Compound	Space group	Method	Remark	Result
cubic Mn8Co3Ni3Cu2	Pm-3m	DFT (r2SCAN)	-	unit-cell volume (16 atoms) 199.2 Å³; volume per atom 12.45 Å³
tetragonal AgCl	P42/mnm	DFT (LDA)	-	unit-cell volume (8 atoms) 201.1 Å³
trigonal ordered Ga0.25Al0.75N	P3m1	DFT-PBE	-	unit-cell volume 87.31 Å³; number of atoms in the cell 8; volume per atom 10.91 Å³
tetragonal MgSc2ZrO	P4/mmm	DFT (LDA)	-	unit-cell volume 84.80 Å³; number of formula units Z 1
orthorhombic SrSbNO2	Ima2	hybrid DFT (HSE06)	-	unit-cell volume (Z = 4) 259.8 Å³
orthorhombic FeSe	Cmme	rev-vdW-DF2	-	unit-cell volume (Z = 4) 146.7 Å³
tetragonal ordered GaAs0.4Sb0.6	I-4m2	r2SCAN+rVV10	-	unit-cell volume (20 atoms) 519.7 Å³
hexagonal Zr5CoSb3	P63/mcm	DFT (r2SCAN)	-	unit-cell volume 372.6 Å³; number of atoms in the cell 18
tetragonal Mn2Ir	P4/mmm	DFT (r2SCAN)	-	unit-cell volume 166.7 Å³; number of atoms in the cell 12; volume per atom 13.89 Å³
HfVO4	P2/c	MACE-MPA-0 (machine-learned potential)	-	unit-cell volume (12 atoms) 128.2 Å³
tetragonal PbTiO4	I41md	r2SCANh	-	unit-cell volume 287.8 Å³; number of formula units Z 4
monoclinic ordered Mg0.6Zn0.4O	C2/m	DFT (r2SCAN)	-	unit-cell volume 189.3 Å³; number of atoms in the cell 20; volume per atom 9.466 Å³
rhombohedral Al2AsP	R-3m	DFT-PBE	-	unit-cell volume (hexagonal axes) 209.6 Å³; number of formula units Z 3; volume per atom 17.47 Å³
hexagonal Zr4B2TeSe	P-6m2	TPSS	-	unit-cell volume 146.7 Å³; number of formula units Z 1; volume per atom 18.34 Å³
SnPt3Te8	P2/m	DFT-PBEsol	doubtful: it relaxed to a cell whose proportions differ from the given one's by over 8%	unit-cell volume 308.6 Å³; number of formula units Z 1
tetragonal ordered In0.4Ga0.4Al0.2As	I-4m2	hybrid DFT (HSE06)	-	unit-cell volume (20 atoms) 500.8 Å³; volume per atom 25.04 Å³
tetragonal ordered W1.5Mo1.5Ru	P-4m2	SOGGA	-	unit-cell volume (8 atoms) 120.0 Å³; volume per atom 15.00 Å³
hexagonal RhPd	P-6m2	TM	-	unit-cell volume (2 atoms) 28.52 Å³
rhombohedral GdNi3	R-3m	DFT (r2SCAN)	-	unit-cell volume (hexagonal axes) 513.4 Å³; number of atoms in the cell 36
Sc2CuGa8	P4/mmm	DFT (r2SCAN)	-	unit-cell volume (Z = 1) 184.0 Å³
orthorhombic BeAlMoO4	Pnma	r2SCAN+U	-	unit-cell volume 267.1 Å³; number of formula units Z 4
cubic SrSnO3	Pm-3m	DFT-PBEsol	-	unit-cell volume (5 atoms) 67.12 Å³; volume per atom 13.42 Å³
hexagonal Zn4AlGaO7	P63/mmc	DFT-PBEsol	-	unit-cell volume (Z = 2) 286.4 Å³
monoclinic Ag3AsS2Te2	C2	DFT (r2SCAN)	-	unit-cell volume (Z = 2) 411.6 Å³